{"formula": "BaHfTe2", "sg": "Pm", "xc": "DFT-r2SCAN", "unit-cell volume (64 atoms) [Å³]": 2358}
{"formula": "CSi9", "sg": "I-4m2", "xc": "DFT (LDA)", "unit-cell volume [Å³]": 347.1, "number of atoms in the cell": 20}
{"formula": "(NO2)AlF4", "sg": "P21/c", "xc": "r2SCAN+rVV10", "unit-cell volume (Z = 2) [Å³]": 169.1}
{"formula": "Ag2HfTiO2(AsO4)2", "sg": "Pna2_1", "xc": "r2SCAN+rVV10", "unit-cell volume [Å³]": 913.9, "number of formula units Z": 4}
{"formula": "YThAu2InSn", "sg": "P-4m2", "xc": "DFT-r2SCAN", "unit-cell volume (6 atoms) [Å³]": 157.7, "volume per atom [Å³]": 26.28}
{"formula": "chalcopyrite copper gallium disulfide", "xc": "DFT (LDA)", "unit-cell volume [Å³]": 287.7, "number of atoms in the cell": 16, "volume per atom [Å³]": 17.98}
{"formula": "clinoenstatite-type magnesium metagermanate", "xc": "MACE-MPA-0 (machine-learned potential)", "unit-cell volume (Z = 8) [Å³]": 453.7}
{"formula": "Li(CF4)2(PF6)", "sg": "P-1", "xc": "r2SCAN+rVV10", "unit-cell volume [Å³]": 433.1, "number of formula units Z": 2}
{"formula": "Zr3InB", "sg": "Pm-3m", "xc": "optPBE-vdW", "unit-cell volume (Z = 1) [Å³]": 102.0}
{"formula": "As2OSeS", "sg": "P1", "xc": "AM05", "remark": "doubtful: the cells may differ in a second way, such as a distortion that only some of them made, so their differences needn't come from the stated change", "unit-cell volume (10 atoms) [Å³]": 220.8}
{"formula": "Ga2Al2SiO8", "sg": "C2/m", "xc": "MACE-MPA-0+D3(BJ) (machine-learned potential)", "unit-cell volume [Å³]": 267.0, "number of atoms in the cell": 26}
{"formula": "MnPtTeO6", "sg": "P-31c", "xc": "r2SCAN+U", "unit-cell volume [Å³]": 213.3, "number of atoms in the cell": 18}
{"formula": "LiAg3Cl4", "sg": "P-43m", "xc": "GFN1-xTB (tight binding)", "unit-cell volume [Å³]": 197.0, "number of formula units Z": 1}
{"formula": "Cu2ZnO4", "sg": "I4_1/a", "xc": "MACE-MPA-0 (machine-learned potential)", "unit-cell volume (Z = 4) [Å³]": 299.8}
{"formula": "ScInB2N4", "sg": "P4/mmm", "xc": "DFT-r2SCAN", "unit-cell volume (8 atoms) [Å³]": 77.50, "volume per atom [Å³]": 9.687}
{"formula": "Ba2ZnGe3", "sg": "Fmmm", "xc": "DFT-r2SCAN", "unit-cell volume (Z = 8) [Å³]": 1316}
{"formula": "InBAsSb", "sg": "P4/mmm", "xc": "DFT (LDA)", "unit-cell volume [Å³]": 77.89, "number of atoms in the cell": 4}
{"formula": "Ge2SSe", "sg": "R-3m", "xc": "PET-OMat-S (machine-learned potential)", "unit-cell volume (hexagonal axes) [Å³]": 257.2, "number of formula units Z": 3}
{"formula": "Rh3AuZn4", "sg": "Pmmm", "xc": "DFT-r2SCAN", "unit-cell volume [Å³]": 110.2, "number of formula units Z": 1, "volume per atom [Å³]": 13.77}
{"formula": "Ca2In2O5", "sg": "Ima2", "xc": "MACE-MPA-0+D3(BJ) (machine-learned potential)", "unit-cell volume [Å³]": 516.9, "number of formula units Z": 4}
{"formula": "La2SnBr2", "sg": "R-3m", "xc": "r2SCAN+rVV10", "unit-cell volume (hexagonal axes) [Å³]": 534.8, "number of formula units Z": 3, "volume per atom [Å³]": 35.65}
{"formula": "CsAlTi2O6", "sg": "P-1", "xc": "r2SCAN+rVV10", "unit-cell volume (Z = 2) [Å³]": 277.0}
{"formula": "α-Sn", "sg": "Fd-3m", "xc": "DFT-PBEsol", "unit-cell volume (8 atoms) [Å³]": 277.5, "volume per atom [Å³]": 34.68}
{"formula": "ScHf3", "sg": "P63/mmc", "xc": "DFT-r2SCAN", "unit-cell volume (Z = 2) [Å³]": 181.0}